Formula; Space group; Method; Cohesive energy by diffusion Monte Carlo [eV per atom]
Sc₂TeO₆ (scandium tellurate); P321; diffusion Monte Carlo on cohesion (with LDA's fixed nodes); 5.62